Simulation summary

Crystal; Symmetry; Case; Theory; Remark; Result
YbBr2; Pbca, orthorhombic; -; r2SCAN shifted to the HSE06 gap + spin-orbit coupling; -; "RI (long-wavelength limit) 1.95; clamped-ion dielectric permittivity ε(∞) 3.79; index of refraction n for 589 nm light 2.02; Δn (long-wavelength limit) 0.017; birefringence (λ = 589 nm) 0.021; Abbe value 14"
SbAsO4; P21/m; Si on As's site, in the growth that favours it most; r2SCAN+rVV10 with HSE06 band edges; further charges may be stable; "formation energy in the 0 charge state with the Fermi level at the valence band maximum 1.74 eV; formation energy in the -1 charge state with the Fermi level at the valence band maximum 2.63 eV"
K6CoS4; P6_3mc, hexagonal; -; r2SCAN+rVV10; -; ΔHf -1.18 eV per atom
TaPd; P4/nmm, tetragonal; Vac_Pd^{0} defect, Pd-rich chemical potentials; r²SCAN; -; ΔEf 2.40 eV
YAgSe2; P3m1, trigonal; -; r2SCAN+rVV10; -; conduction-band effective mass 0.88 m₀
Ca3AuSn3; C2/m, monoclinic; -; r²SCAN; -; density of states at the Fermi energy including spin-orbit interaction 0.24 per eV per atom
BiOBr on MoSi2N4; -; -; r2SCAN+rVV10; -; "Eb 15.58 meV Å⁻²; interlayer spacing 3.378 Å; interfacial dipole step ΔV 0.014 eV"
La2Zn; P4/mmm, tetragonal; -; r²SCAN; -; net magnetic moment μ 0.00 μ_B/atom
wurtz-stannite AgCd2GaS4; -; Au_Ag defect, site fraction 1/4; PBEsol; -; energy of substitution 0.61 eV
beta-Ge3N4; -; under +2.4% shear between [1-100] and [11-20]; PBEsol; -; "strain energy Es 1.529 meV/atom; tangential stress 1.633 GPa"
InWO4F; C2/m, monoclinic; -; r²SCAN; -; conduction-band effective mass 2.80 m₀
CaCuSb; P6_3/mmc, hexagonal; p-type carriers; HSE06 + spin-orbit coupling; -; "thermopower at 900 K for a doping level of 1e+18 cm⁻³ 1 μV K⁻¹; thermopower at 900 K for a doping level of 1e+19 cm⁻³ 29 μV K⁻¹; thermopower at 900 K for a doping level of 1e+20 cm⁻³ 97 μV K⁻¹"
C6H18Cr2N12; R-3, rhombohedral; -; r2SCAN+rVV10; doubtful: two programs disagree under rVV10; harmonic average of the effective mass of holes over crystal directions 6.448 m₀
Y2TaMnSi2; P-4m2, tetragonal; -; r²SCAN; -; "avg. Bader vol. (Y) 17.1 Å^3; avg. Bader vol. (Ta) 17.5 Å^3; avg. Bader vol. (Mn) 14.4 Å^3; avg. Bader vol. (Si) 26.5 Å^3"
Zn2Si2SbAs3; C2, monoclinic; -; r2SCAN + spin-orbit coupling; The undoped crystal's own electrons and holes change the coefficient by 10 μV/K or more up to 10¹⁸ per cm³ at 900 K, and the second set's often at heavier doping and lower temperature too. Those values hang on the gap, and on giving electrons and holes the same relaxation time. r2SCAN usually makes a gap too narrow. HSE06 gives these bands a gap of 1.29 eV; "thermoelectric power of the undoped crystal at 600 K -251 μV K⁻¹; thermoelectric power of the undoped crystal at 900 K -166 μV K⁻¹"
Ba2LaMoO6; C2/m, monoclinic; -; r2SCAN+U; -; net magnetic moment μ 0.00 μ_B/atom
Mn2ZrNbO8; Cmmm, orthorhombic; -; r2SCAN+U; -; "ωp 2.22 eV; rms Fermi velocity ⟨v_F²⟩^(1/2) 3.76 ×10⁵ m/s; ρλ 38.0 ×10⁻¹⁶ Ω m²; min. plasma freq. 0.33 eV; ħω_p (max) 3.77 eV; ρλ product along the best axis 13.2 ×10⁻¹⁶ Ω m²"
HfNiGe; F-43m; -; r²SCAN; -; "vibrational free energy at 50 K 34 meV/atom; vibrational free energy at 100 K 31 meV/atom; vibrational free energy at 200 K 15 meV/atom; vibrational free energy at 298 K -12 meV/atom; vibrational free energy at 600 K -136 meV/atom; vibrational free energy at 1000 K -360 meV/atom"
Pd2GeO6; C2/m; -; r2SCAN+rVV10; without LO-TO splitting; top zone-centre optical mode 625 cm-1
Ga8P7As; R3, rhombohedral; Sn_P defect (site 3 of 3), site fraction 1/14; HSE06; -; theoretical E_LUMO − E_HOMO 0.000 eV
TiIr3Al2(110) surface; P4/mmm, tetragonal; -; r²SCAN; -; specific surface energy 2.51 J/m2
Ba2HgGe; Fm-3m, cubic; -; r²SCAN; -; "shear elastic modulus 20 GPa; elastic modulus 50 GPa"
Ca4CuAgN2; Amm2; -; r²SCAN; -; "absorption cross section per particle volume (C_abs/V) for a small sphere immersed in water, 400 to 700 nm 27 μm²/μm³; absorption cross section per particle volume (C_abs/V) for a small sphere immersed in water, 700 to 1350 nm 6.7 μm²/μm³"
Cu2TiSe3; C2/m, monoclinic; -; an optimally tuned hybrid with spin-orbit coupling; -; theoretical bandgap energy 0.75 eV